L21 GdAg₂In by r2SCAN meta-GGA -> lattice vibrational free energy at 50 K 15 meV per atom, lattice vibrational free energy at 100 K 7 meV per atom, lattice vibrational free energy at 200 K -26 meV per atom, lattice vibrational free energy at 298 K -70 meV per atom, lattice vibrational free energy at 600 K -250 meV per atom, lattice vibrational free energy at 1000 K -549 meV per atom
tetragonal Y₂RuPt₃Al₄ [#115] by r2SCAN meta-GGA -> C11 191 GPa, C12 114 GPa, C13 111 GPa, C33 188 GPa, C44 36.2 GPa, C66 55.6 GPa
triclinic C₁₅H₉Cl₂NO₃ [#2] by r2SCAN+rVV10 shifted to the HSE06 gap -> theoretical energy difference ΔE (absorption onset minus band gap) 0.20 eV, direct absorption onset at α = 10 μm⁻¹ 2.97 eV, optical absorption coefficient for vertical transitions at a wavelength of 589 nm 0.00 per μm, η_max of an ideal 0.5 μm thick solar cell (direct transitions only) 5.3 %
2H-AlN, S(N)-V(N) associate by HSE06 hybrid DFT -> charge-state transition level (+3/+2) referenced to the VBM 0.43 eV, charge-state transition level (+3/+2) under the CBM 5.17 eV, charge-state transition level (+2/+1) referenced to the VBM 3.40 eV, charge-state transition level (+2/+1) under the CBM 2.20 eV, charge-state transition level (+1/0) referenced to the VBM 4.05 eV, charge-state transition level (+1/0) under the CBM 1.55 eV
monoclinic KCd(CO₃)₂ [#15] by r2SCAN meta-GGA -> E_f -1.47 eV per atom
monoclinic AgF₃ [#12] by rev-vdW-DF2 (remark: doubtful: a missing or small moment may come from starting with too little spin, or none) -> density of states N(E) averaged over approximately EF ± 0.2 eV 0.648 states/eV per atom
orthorhombic YGaS₃ [#40], Mg(Y) defect by r2SCAN+rVV10 with HSE06 band edges -> number of unpaired electrons in the +1 charge state 0.00, number of unpaired electrons in the 0 charge state 1, number of unpaired electrons in the -1 charge state 0.00
InSb (100) [F4̄3m] with a PrOCl (001) [P4/nmm] overlayer by r2SCAN+rVV10 -> work of separation W_sep 0.21 J/m², smallest cross-interface atomic separation 3.01 Å, interfacial dipole energy -0.37 eV
Ho2Rh3Sn5 [Cmc21], 119Sn Mössbauer spectrum by r2SCAN meta-GGA -> average isomer shift relative to CaSnO₃ or SnO₂ 1.78 mm/s
monoclinic Ba₂CuMn₂F₁₄ [#15] by r2SCAN+U -> main component Vzz of the EFG tensor at Ba -7.65 ×10²¹ V/m², ηQ(Ba) 0.67, Ba NQCC (absolute value) 43.7 MHz, highest Ba NQR frequency 23.4 MHz, main component Vzz of the EFG tensor at Cu 16.4 ×10²¹ V/m², ηQ(Cu) 0.72
tetragonal Sr₂ZnMoO₆ [#87] by r2SCAN meta-GGA -> conduction-band density-of-states effective mass 3.6 m₀, conduction band effective density of states Nc at 300 K 1.7e+20 per cm³, energy offset of the second conduction band from the first 0.45 eV, mh* 1.1 m₀, DOS effective mass m*_DOS (holes) 6.2 m₀, valence band effective density of states Nv at 300 K 3.8e+20 per cm³
Sc4GaS3 [I4/mmm] by r2SCAN meta-GGA -> cell volume per atom 18.5 Å³ per atom
trigonal Sr₂(CN₂)F₂ [#164], at 300 K by r2SCAN meta-GGA -> cubic-to-harmonic force ratio in percent at classical thermal displacements 18
orthorhombic MnFeCd [#62] by SevenNet-l3i5 (machine-learned potential) -> min. optical phonon freq. at Γ (imag. as negative) 56.96 cm^-1
tetragonal Pb₃O₄, F(O) defect, site 8h at 0.09 0.63 0, in equilibrium with the phases into which the crystal would decompose by r2SCAN with HSE06 band edges -> E_form at the VBM (q = +1) -0.65 eV, E_form at the VBM (q = -1) 2.83 eV
tetragonal Ti₂Pd₂Ag (1 0 0) surface [#127], 11.1 Å film by r2SCAN+D3(BJ)-ATM -> density of states N(E) averaged over approximately EF ± 0.2 eV 1.156 states/eV per atom
rhombohedral InGa₅Al₂Sb₈ [#160] by GGA-PBEsol -> elastic stiffness c44 25.35 GPa, VRH Poisson's ratio 0.265, empirical Vickers hardness estimate 4.253 GPa, longitudinal wave speed cL in a polycrystal 4.091 km s⁻¹, transverse acoustic velocity vT in polycrystalline form 2.315 km s⁻¹, elastic Debye temperature θD 248.2 K
Ca3GaAs3 [P63/m] by r2SCAN+rVV10 shifted to the HSE06 gap -> long-wavelength limit of the optical refractive index n∞ 2.82, electronic dielectric constant 7.96, index of refraction at 589 nm 3.60, zero-frequency electronic birefringence Δn(0) 0.392, Δn at 589 nm 0.835, direct absorption onset at α = 1 μm⁻¹ 2.22 eV
rhombohedral DyMg₂Cr₃S₈ [#166] by r2SCAN meta-GGA -> bulk modulus 78 GPa
cubic LiYNiGe [#216] by r2SCAN meta-GGA -> E_above_hull 82 meV per atom, E_coh per atom 4.13 eV per atom, mass per unit volume 6.12 g/cm³
triclinic PtS₆Br₂ [#2] by r2SCAN+SOC -> valence-band spin-splitting energy 0.00 meV, k-linear spin-splitting coefficient of the valence band 0.00 eV Å, magnitude of the conduction-band spin splitting 0.00 meV, conduction-band spin-splitting coefficient α 0.00 eV Å
Ca2Cu3In [Fmmm] by r2SCAN meta-GGA -> closest Cu–Cu contact distance 2.42 Å, shortest Cu–In bond length 2.61 Å, shortest Ca–Cu bond length 3.07 Å, shortest Ca–In bond length 3.20 Å
monoclinic Ba₂SrSn₂As₄ [#12] by r2SCAN+rVV10 -> DOS at the Fermi level (SOC included) 0.12 per eV per atom
trigonal RuPd₃Co₂ [#156] by PBEsol+DMFT -> largest paramagnetic-state d-shell local moment at long times 1.591 μB, max. d-shell μ_inst 1.915 μB, quasiparticle mass renormalization 2.987
orthorhombic Sc₃NiC₄ [#71] by DFT-LDA -> mass per unit volume 4.75 g/cm³, energy relative to competing phases -49 meV per atom, Fermi-level density of states 0.26 per eV per atom
BaSr3O4 [Cmmm], Ba vacancy by r2SCAN with HSE06 band edges (remark: further charges may be stable) -> charge-state transition level (-1/-2) referenced to the VBM 1.11 eV, charge-state transition level (-1/-2) under the CBM 3.05 eV
rhombohedral AgAu₃S₂ [#166], holes by r2SCAN+SOC -> thermoelectric power at 900 K and a carrier density of 1e+18 cm⁻³ 783 uV/K, thermoelectric power at 900 K and a carrier density of 1e+19 cm⁻³ 585 uV/K, thermoelectric power at 900 K and a carrier density of 1e+20 cm⁻³ 392 uV/K, thermoelectric power at 900 K and a carrier density of 1e+21 cm⁻³ 219 uV/K
triclinic C₉H₁₃ClN₂O₂ [#2] by r2SCAN+rVV10 -> E_above_hull 134 meV per atom, E_coh per atom 4.65 eV per atom, mass per unit volume 1.43 g/cm³
monoclinic Ba₂SrCa₃Te₆ [#12] by r2SCAN+rVV10 -> mean Bader atomic volume of barium 28.4 Å³, mean Bader atomic volume of strontium 21.1 Å³, mean Bader atomic volume of calcium 15.3 Å³, mean Bader atomic volume of tellurium 52.1 Å³
orthorhombic MgCdTe₂ [#26], self-trapped hole by r2SCAN+rVV10 (remark: no self-trapped carrier was found) -> energy gain upon self-trapping 0.00 eV
K2BiInS4 [P2/m] by r2SCAN+rVV10 -> hole effective mass at 2 degrees from the crystallographic a direction 0.89 m₀, mh* along b 1.1 m₀, hole effective mass at 2 degrees from the direction perpendicular to the ab plane 12 m₀
Ca2Pd3In [R-3m] by HSE06 hybrid DFT (remark: without LO-TO splitting) -> highest-frequency Γ mode without LO–TO splitting 231 cm^-1